Computed values

formula & symmetry & theory & unit-cell volume (Z = 2) [Å³] & volume per atom [Å³] \\
\hline
YLuCu4O8 & I-4 & DFT-PBEsol & 296.4 & 10.58 \\